compound & symmetry & functional & magnetisation [T] \\
\hline
Cr2Na2SbS6 & #12 & DFT-r2SCAN & 0.26 \\